Calculated properties

At the r²SCAN level, Fr2NaPbF6 (space group Fm-3m) shows an absolute local spin moment on Pb including SOC of 0.17 μB. At the r²SCAN+U+rVV10 level, Fe2LiI2Br6 (space group P-1) shows an absolute local spin moment on Fe including SOC of 3.83 μB and an absolute local spin moment on I including SOC of 0.14 μB. According to r²SCAN+U, WLi2F6 (space group P4_2/mnm) has an absolute local spin moment on W including SOC of 0.90 μB and a total spin magnetic moment with spin-orbit coupling of 1.94 μB per formula unit. According to r²SCAN, CuRa2O3 (space group Immm) has an absolute local spin moment on Cu including SOC of 0.40 μB. According to r²SCAN+U, TlCoCrF6 (space group Cm) has an absolute local spin moment on Co including SOC of 2.64 μB and an absolute local spin moment on Cr including SOC of 2.38 μB. At the r²SCAN+rVV10 level, PuLiNa2Br6 (space group R3) shows an absolute local spin moment on Pu including SOC of 4.63 μB and a total spin magnetic moment with spin-orbit coupling of 4.86 μB per formula unit. At the r²SCAN+U+rVV10 level, VInI4 (space group C2/m) shows an absolute local spin moment on In including SOC of 0.17 μB, an absolute local spin moment on V including SOC of 2.64 μB and a total spin magnetic moment with spin-orbit coupling of 2.35 μB per formula unit. At the r²SCAN level, PuBa2Rb3O6 (space group C2/m) shows an absolute local spin moment on Pu including SOC of 2.60 μB.